Simulation summary

Q: What does r²SCAN+rVV10 give for Cm2SiAt2 [P-3m1]?
A: The magnitude of the Cm spin magnetic moment with spin-orbit coupling is 6.64 μB, the magnitude of the Si spin magnetic moment with spin-orbit coupling is 0.17 μB and the net spin magnetic moment including spin–orbit interaction is 13.71 μB per formula unit.

Task: estimate the MACE-MPA-0 (machine-learned potential) result for Na2TaBiO6 [R3].
Answer: second-order elastic constant C44 38.25 GPa, Voigt-Reuss-Hill Poisson ratio ν_VRH 0.297, polycrystalline longitudinal sound velocity 5.226 km s⁻¹, polycrystalline shear wave velocity 2.809 km s⁻¹ and elastic Debye temperature θ_D 396.7 K

Q: What does DFT-r2SCAN give for GdSF [P4/nmm]?
A: The maximum site-projected spin moment is 6.766 μB.

Q: What does DFT-r2SCAN give for samarium copper germanide (Sm₃Cu₄Ge₄) [Immm, No. 71]?
A: The Sm 5d contribution to N(E_F) in states per eV per Sm atom is 0.32, the Cu 3d contribution to N(E_F) in states per eV per Cu atom is 0.086, the Ge 4s contribution to N(E_F) in states per eV per Ge atom is 0.011 and the Ge 4p contribution to N(E_F) in states per eV per Ge atom is 0.18.

Task: estimate the r²SCAN+rVV10 result for copper indium selenide (CuIn₅Se₈) [F4̄3m, No. 216] (at 300 K).
Answer: phonon thermal conductivity (κ_ph) 2.6 W/(m K), κ_L (isotopically pure) 2.6 W/(m K), lattice thermal conductivity at a grain size of 100 nm 1.4 W/(m K), thermal diffusivity α (lattice only) 1.6 mm²/s, ρc_v 1.59 MJ/(m³ K) and mode-heat-capacity-weighted average anharmonic linewidth as a percentage of frequency 3.9

Task: estimate the DFT-r2SCAN result for the Sc-Mg-Rh compound Sc₂MgRh₂ [P4/mbm, No. 127].
Answer: unscreened plasma frequency 3.83 eV, rms band velocity at the Fermi level 5.50 ×10⁵ m/s, product of electrical resistivity ρ and carrier mean free path λ 19.9 ×10⁻¹⁶ Ω m², ħω_p,min 3.72 eV, largest principal plasma frequency 4.04 eV and ρ × λ (best axis) 18.3 ×10⁻¹⁶ Ω m²

Q: What does r²SCAN+rVV10 give for the (101) surface of Al2SbP [I-42d] (ending in half a plane of Sb over Al, from the bulk band edges)?
A: The VBM depth below vacuum is 5.3 eV.

Q: What does DFT-HSE06 give for zirconium niobium nitride (ZrNbN₂) [Pmmn, No. 59]?
A: The density of states within about 0.2 eV of the Fermi energy is 0.352 states/eV per atom.

Task: estimate the r²SCAN + spin-orbit coupling result for electron carriers in V₂O₁₁Se₂ [C2/c, No. 15].
Answer: S (900 K, doping 1e+18 cm⁻³) -765 μV/K, S (900 K, doping 1e+19 cm⁻³) -567 μV/K, S (900 K, doping 1e+20 cm⁻³) -368 μV/K and S (900 K, doping 1e+21 cm⁻³) -171 μV/K

Task: estimate the DFT-HSE06 result for copper cadmium germanium sulfide(103) [I4̄2m, No. 121] (terminated by Cu over S, from the bulk band edges).
Answer: VBM depth below vacuum 5.8 eV

Task: estimate the DFT-r2SCAN result for In₂BP₃O₁₂ [P6₃/m, No. 176].
Answer: C11 130 GPa, C12 14.9 GPa, C13 46.7 GPa, C33 128 GPa and C44 25.9 GPa

Task: estimate the DFT-r2SCAN result for the Ti-Ru-Rh compound TiRuRh₆ [P4/mmm, No. 123].
Answer: shear modulus G 153 GPa, modulus of elasticity 385 GPa, Poisson's coefficient ν 0.26, density 11.5 g/cc, K 268 GPa and universal elastic anisotropy index 0.35

Q: What does PBEsol+D3(BJ) give for copper zinc tin sulfide [I4̄, No. 82] (-1.5% uniaxial strain along [001])?
A: The total energy per atom referenced to zero strain is 0.705 meV atom⁻¹ and the uniaxial stress σ (positive in tension) is -0.733 GPa.

Task: estimate the DFT-r2SCAN result for Ag4Zn5Sn [Immm].
Answer: volume per atom 17 Å^3/atom

Q: What does DFT-r2SCAN give for the Cr-Ni-Rh compound Cr₂Ni₅Rh₂ [C2/m, No. 12]?
A: The C11 is 278 GPa, the C12 is 159 GPa, the C13 is 158 GPa, the C22 is 277 GPa, the C23 is 155 GPa and the C33 is 291 GPa.

Task: estimate the DFT-HSE06 result for SnSi₂Ge₃ [Cm, No. 8] (-2% biaxial strain in the (001) plane).
Answer: calculated direct gap E_g,dir 1.132 eV, total energy per atom referenced to zero strain 9.427 meV atom⁻¹ and average in-plane normal stress (+ tensile, − compressive) -3.282 GPa

Task: estimate the r²SCAN+rVV10 with HSE06 band edges result for trigonal SrMg₂As₂ (0001) on cubic silicon (111).
Answer: ΔE_v (film relative to the substrate) -0.26 eV and ΔE_c (film relative to the substrate) 0.49 eV

Q: What does DFT-PBEsol give for Hf5Si4 [P41212]?
A: The ΔH_f is -0.9 eV atom⁻¹.

Task: estimate the r²SCAN+rVV10 result for Pnma Ca2Sn(001) on I4/mmm BaO2(001).
Answer: work of separation 2.16 J/m^2, minimum interfacial distance 2.06 Å and interface dipole potential -0.07 eV

Task: estimate the r²SCAN+rVV10 with HSE06 band edges result for phosphorus incorporated on the sulfur sublattice (PS) in silver niobium sulfide (Ag₃NbS₄) [P4̄3m, No. 215].
Answer: ZPL position for electron capture by a center of charge 0 1.54 eV, relaxation energy for electron capture in charge state 0 0.07 eV, free-to-bound emission peak (radiative electron capture, initial q = 0) 1.48 eV and emission linewidth at 300 K for electron capture by the 0 charge state 0.14 eV

Q: What does r²SCAN+U give for lanthanum manganese chromium oxide (LaMnCrO₆) [P3̄1c, No. 163]?
A: The principal component of the electric field gradient at the oxygen site is -3.77 ×10²¹ V/m², the EFG asymmetry parameter η at the O site is 0.35, the size of the O NMR quadrupolar coupling C_Q is 2.34 MHz and the position of the highest-frequency peak in the oxygen NQR spectrum is 0.685 MHz.

Q: What does optB88-vdW give for Al substituting for Si in Pt5AgSi [P4/mmm] (1 in 4)?
A: The density of states within about 0.4 eV of the Fermi energy is 0.742 states/eV per atom.

Task: estimate the DFT-r2SCAN result for Ga2AlN3 [Imm2] (at 300 K).
Answer: percentage ratio of third-order to harmonic forces under classical thermal sampling 13, percentage share of four-phonon interactions in the scattering of heat-conducting phonons 2 and wave-like tunneling share of κ_L in percent 0.00

Task: estimate the r²SCAN+U+rVV10 result for potassium copper molybdenum bromide (KCu₂MoBr₈) [P1̄, No. 2].
Answer: Weiss temperature -27 K